crystal, symmetry, method, result
La2Ni3Si, Fmmm, r²SCAN, La 5d PDOS per atom integrated over occupied states 2.3; band center ε_5d − E_F of occupied La states -2.28 eV; La 4f PDOS per atom integrated over occupied states 0.2; band center ε_4f − E_F of occupied La states -1.58 eV; Ni 3d PDOS per atom integrated over occupied states 8.9; band center ε_3d − E_F of occupied Ni states -1.82 eV
cubic NiRhCuIn, "F-43m, #216", r²SCAN, Ni 3d PDOS per atom integrated over occupied states 9.0; band center ε_3d − E_F of occupied Ni states -1.32 eV; Rh 4d PDOS per atom integrated over occupied states 8.6; band center ε_4d − E_F of occupied Rh states -2.21 eV; Cu 3d PDOS per atom integrated over occupied states 9.7; band center ε_3d − E_F of occupied Cu states -2.46 eV
GdCoGa2, Cmmm, r²SCAN, Gd 5d PDOS per atom integrated over occupied states 2.1; band center ε_5d − E_F of occupied Gd states -2.28 eV; Gd 4f PDOS per atom integrated over occupied states 7.0; band center ε_4f − E_F of occupied Gd states -5.23 eV; Co 3d PDOS per atom integrated over occupied states 7.9; band center ε_3d − E_F of occupied Co states -1.84 eV
monoclinic C₂H₄N₄, "Cc, #9", r2SCAN+rVV10, C 2p PDOS per atom integrated over occupied states 2.8; mean energy of the filled carbon 2p states measured from the valence band edge -3.66 eV; H 1s PDOS per atom integrated over occupied states 0.6; mean energy of the filled hydrogen 1s states measured from the valence band edge -4.24 eV; N 2p PDOS per atom integrated over occupied states 3.3; mean energy of the filled nitrogen 2p states measured from the valence band edge -3.37 eV
orthorhombic La₂Zn₅Pb, "Cmcm, #63", r²SCAN, La 5d PDOS per atom integrated over occupied states 2.7; band center ε_5d − E_F of occupied La states -2.00 eV; La 4f PDOS per atom integrated over occupied states 0.2; band center ε_4f − E_F of occupied La states -1.26 eV; Zn 3d PDOS per atom integrated over occupied states 10; band center ε_3d − E_F of occupied Zn states -7.33 eV
monoclinic CdMnO₂Cl, "P2₁/m, #11", r2SCAN+U, Cl 3p PDOS per atom integrated over occupied states 5.7; mean energy of the filled chlorine 3p states measured from the valence band edge -2.48 eV
orthorhombic Na₂LaReN₄, "Pmn2₁, #31", r²SCAN, La 5d PDOS per atom integrated over occupied states 1.4; mean energy of the filled lanthanum 5d states measured from the valence band edge -2.30 eV; La 4f PDOS per atom integrated over occupied states 0.2; mean energy of the filled lanthanum 4f states measured from the valence band edge -1.41 eV; Re 5d PDOS per atom integrated over occupied states 4.2; mean energy of the filled rhenium 5d states measured from the valence band edge -4.00 eV
tetragonal BaMnPdAs₂, "I-4m2, #119", r²SCAN, As 4s PDOS per atom integrated over occupied states 1.7; band center ε_4s − E_F of occupied As states -11.13 eV; As 4p PDOS per atom integrated over occupied states 4.2; band center ε_4p − E_F of occupied As states -3.10 eV